DFT results

With HSE06 hybrid DFT, we obtain for TlAsH4 (space group C2) (remark: doubtful) a direction-averaged hole mass mh (harmonic mean) of 0.469 mₑ.
With PET-OMat-S (machine-learned potential), we obtain for InNi3Sn3 (space group Cm) a min. optical phonon freq. at Γ (imag. as negative) of 90.30 cm-1.
With r²SCAN+rVV10 with HSE06 band edges, we obtain for Fm-3m NbN (100) deposited on I-42d AgGaSe2 (101) (remark: this method failed a lab check: a barrier's change between two metals on one substrate) a barrier height ΦBn of 0.873 eV and a barrier height ΦBp of 0.516 eV.
With r2SCAN meta-GGA, we obtain for CdO6PbU (space group Pmma, no. 51) (remark: no self-trapped carrier was found) a stabilization energy due to electron self-trapping of 0.00 eV.
With r2SCAN meta-GGA, we obtain for HKO6PV (space group Pbca, no. 61) a formation energy relative to the convex hull of 0.0 meV/atom, an E_coh of 5.13 eV atom⁻¹ and a mass density of 2.78 g/cm³.
With HSE06 hybrid DFT, we obtain for (C2H6)(CH4)(HCl)2(PBrF2) (space group P1, no. 1) a computed direct band gap of 6.22 eV.
Calculations on Cu2SrZn5 (space group Immm, no. 71) with r2SCAN meta-GGA yield a formation energy of -0.14 eV atom⁻¹.
With r²SCAN+SOC, we obtain for CFe2InMn (space group C2/m, no. 12) an orbital magnetic moment of iron with spins along the b axis of 0.047 μB.
With B3LYP, we obtain for CdCu2S3SeSi (space group Cm, no. 8) a computed lowest direct band-gap energy E_dir of 2.402 eV.
Calculations on n-type carriers in GeS2 (space group P4_2/nmc, no. 137) with HSE06+SOC yield a Seebeck coefficient at 600 K and a carrier concentration of 1e+18 cm⁻³ of -417 μV/K, a Seebeck coefficient at 600 K and a carrier concentration of 1e+19 cm⁻³ of -230 μV/K, a Seebeck coefficient at 600 K and a carrier concentration of 1e+20 cm⁻³ of -125 μV/K and a Seebeck coefficient at 600 K and a carrier concentration of 1e+21 cm⁻³ of -97 μV/K.
With r2SCAN meta-GGA, we obtain for NiPt (space group I41/amd) a shear modulus of 76.6 GPa, an elastic modulus of 207 GPa, a Poisson's ratio σ of 0.35, a mass density of 16 g/cm³, a bulk modulus of 233 GPa and a universal anisotropy of 0.84.
Calculations on Rb2S4Zn3 (space group Ibam, no. 72) (at 300 K) with r2SCAN meta-GGA yield a phonon frequency below which 50% of the heat is carried of 40 cm-1 and a phonon frequency below which 90% of the heat is carried of 115 cm-1.
Calculations on Al2Te3 (space group Cc) with r²SCAN+rVV10 yield a mean atomic volume of 31.9 Å^3/atom.
Calculations on B2LaNi8Sr (space group P6/mmm, no. 191) with r2SCAN meta-GGA yield a formation energy of -0.30 eV atom⁻¹.
Calculations on C15H9BrClF4IO3 (space group P-1, no. 2) with r²SCAN+rVV10 yield a Bader partial charge averaged over F sites of -0.67 e.
Calculations on beta-HfNBr (space group R-3m) with CHGNet 0.3.0+D3(BJ) (machine-learned potential) yield a min. optical phonon freq. at Γ (imag. as negative) of 50.51 cm-1.
Calculations on H at an interstitial site in ordered Ga1.5Al0.5O3 (space group P-1, no. 2) with r²SCAN, against HSE06's band edges yield a donor transition level below the conduction band minimum of 0.40 eV, an acceptor charge transition level referenced to the VBM of 4.23 eV, a distance of the deepest charge transition level from the closer band edge of 0.40 eV and a ΔE_form(H_i, q = +1, EF = E_VBM) for a H2 gas reservoir of -2.06 eV.
With r2SCAN meta-GGA, we obtain for AlTi4 (space group Imma, no. 74) a mean atomic volume of 16.9 Å^3/atom.
With r²SCAN+rVV10 with HSE06 band edges, we obtain for a Ni-on-Cu substitution in BiCuO2 (space group P2_1/m, no. 11) (in the growth that favours it most) an E_form at the VBM (q = +1) of 0.21 eV, an E_form at the VBM (q = 0) of 1.13 eV and an E_form at the VBM (q = -1) of 2.87 eV.
With r2SCAN meta-GGA, we obtain for Ca2Rh4Ga3Ge (space group P-4m2) an ε2 at 0.5 eV excluding the intraband (Drude) term of 95, an ε2 at 0.75 eV excluding the intraband (Drude) term of 49, an ε2 at 1 eV excluding the intraband (Drude) term of 30, an ε2 at 1.25 eV excluding the intraband (Drude) term of 28, an ε2 at 1.5 eV excluding the intraband (Drude) term of 25 and an ε2 at 2 eV excluding the intraband (Drude) term of 19.
Calculations on AgCuCo2F8 (space group Cmmm) with r2SCAN meta-GGA yield a ⟨μ_spin(Co)⟩ including induced moments of 2.81 μB.
Calculations on AuHfNi (space group I4mm, no. 107) with r2SCAN meta-GGA yield an ε2 at 3 eV excluding the intraband (Drude) term of 19 and an ε2 at 5 eV excluding the intraband (Drude) term of 8.4.
With PBEsol against the same mixture relaxed again, we obtain for Ni4Y3Zn2 (space group Amm2, no. 38) (compare: mixture) an E(compound) − E(competing-phase mixture) in PBEsol of 49 meV/atom.
Calculations on LaRh4Sn6 (space group I-42m, no. 121) with r2SCAN meta-GGA yield an avg. Bader vol. (La) of 22.4 Å3, an avg. Bader vol. (Rh) of 20.1 Å3 and an avg. Bader vol. (Sn) of 22.4 Å3.